hexagonal Ti₃Zr (P6̄m2) | hybrid DFT (HSE06) | conventional cell volume 74.90 Å³ | number of formula units Z 1
trigonal potassium hexafluororuthenate(V) (KRuF₆) (P312) | DFT (r2SCAN) | conventional cell volume (8 atoms) 147.6 Å³ | volume per atom 18.45 Å³
cubic LiTiCoSn (F4̄3m) | DFT (r2SCAN) | conventional cell volume 223.7 Å³ | number of formula units Z 4
cubic Mo₆PtAl (Pm3̄) | PET-OMat-S (machine-learned potential) | conventional cell volume (8 atoms) 124.3 Å³ | volume per atom 15.53 Å³